{"compound": "tetragonal AlCo₄Fe₃", "space_group": "P4/mmm, #123", "method": "r²SCAN", "bulk modulus [GPa]": 203}
{"compound": "tetragonal AlHf₃Pt₁₂", "space_group": "P4/mmm, #123", "method": "r²SCAN", "CIE 1976 lightness": 80, "CIELAB a* (+ red, − green)": 4, "CIE b*": -1, "chroma in the CIE L*a*b* colour space": 4}